When Ta4K2O11 in R-3c is calculated with r2SCANh, the unit cell volume (hexagonal axes, Z = 6) is 1255 Å³.
When GeHf2C2Sn in I-4m2 is calculated with GGA-PBEsol, the cell volume V (12 atoms) is 223.1 Å³.
We ran PET-MAD-S 1.6 (machine-learned potential) on Sr2ZrTiO6 in I4/m and found that its volume of the unit cell is 257.6 Å³ and its number of formula units Z is 2.
When Lu2S3 in R-3c is calculated with MACE-MPA-0 (machine-learned potential), the conventional cell volume (hexagonal axes) is 711.0 Å³ and the number of formula units Z is 6.
When HfBaS3 in Pnma is calculated with r2SCAN+rVV10, the cell volume V is 487.2 Å³, the number of atoms in the cell is 20 and the volume per atom is 24.36 Å³.
We ran rev-vdW-DF2 on GaSe in Fm-3m and found that its unit cell volume is 167.0 Å³ and its number of atoms in the cell is 8.
When LiCuPt2 in Pmmm is calculated with r2SCAN+SOC, the unit cell volume is 53.94 Å³, the number of atoms in the cell is 4 and the volume per atom is 13.48 Å³.
We ran GGA-PBE on SnCsClI2 in P4/mmm and found that its conventional cell volume is 225.0 Å³ and its number of atoms in the cell is 5.
We ran PET-OMat-S+D3(BJ) (machine-learned potential) on Al2GaAs2Sb in Imm2 and found that its conventional cell volume is 296.5 Å³ and its number of atoms in the cell is 12.
When Ge5Si7C4 in Pm is calculated with PET-OMAD-S (machine-learned potential), the unit-cell volume is 246.1 Å³ and the number of atoms in the cell is 16.
We ran r²SCAN on CsAu2As in Imma and found that its conventional cell volume (16 atoms) is 609.3 Å³.
When MgYScHfO6 in R3 is calculated with GGA-PBEsol, the unit cell volume (hexagonal axes) is 360.9 Å³ and the number of atoms in the cell is 30.
We ran r²SCAN on CdZn7Hg2S4Se6 in Cm and found that its unit-cell volume (40 atoms) is 931.5 Å³ and its volume per atom is 23.29 Å³.
We ran GGA-PBEsol on Sr2NiSO6 in I4/m and found that its cell volume V (20 atoms) is 212.2 Å³.
When KCdP in P63/mmc is calculated with GAM, the volume of the unit cell (Z = 2) is 176.1 Å³ and the volume per atom is 29.34 Å³.
We ran DFT-LDA on Zn3PdBa in Pm-3m and found that its cell volume V (Z = 1) is 107.5 Å³.